First-principles data

Q: What does r2SCAN + SOC give for Rb₄BeBr₆ [Cm]?
A: The valence spin splitting is 7 meV, the valence spin splitting coefficient α is 0.12 eV Å and the conduction spin splitting is 0.00 meV.